First-principles data

At the HSE06 level, CrB-type ScSi shows a unit-cell volume of 143.7 Å³, a number of formula units Z of 4 and a volume per atom of 17.97 Å³.
At the PBEsol level, InYAgNaI6 (R3) shows a unit-cell volume (hexagonal axes) of 1137 Å³ and a number of atoms in the cell of 30.
According to PET-MAD-S 1.6 (machine-learned potential), SnIn3AgAu3 (Pmm2) has a unit-cell volume (Z = 1) of 170.5 Å³.
At the r2SCAN level, AgIr4Sc5 (P4/mmm) shows a unit-cell volume (Z = 1) of 172.2 Å³.
According to LDA, Tl2MgSeSTe2 (P1) has a unit-cell volume (7 atoms) of 212.9 Å³.
At the MACE-MPA-0 (machine-learned potential) level, Zn2CdMg3O6 (Cm) shows a unit-cell volume of 310.7 Å³, a number of formula units Z of 2 and a volume per atom of 12.95 Å³.
At the B3LYP level, Be3Al2Si6O18 (P6/mcc) shows a unit-cell volume (Z = 2) of 684.4 Å³.
At the MACE-MPA-0 (machine-learned potential) level, AlLa3C (Pm-3m) shows a unit-cell volume (5 atoms) of 133.5 Å³.
According to PBE+D3(BJ), In4S3Te3 (Cm) has a unit-cell volume of 541.3 Å³ and a number of atoms in the cell of 20.
According to PET-OMat-S+D3(BJ) (machine-learned potential), InAlSb2 (Cm) has a unit-cell volume of 255.8 Å³ and a number of atoms in the cell of 8.
According to LDA, SnCdP2 (Pmc21) has a unit-cell volume (Z = 2) of 194.7 Å³ and a volume per atom of 24.34 Å³.
According to PBEsol, SnU (P63/mmc) has a unit-cell volume (Z = 2) of 110.7 Å³.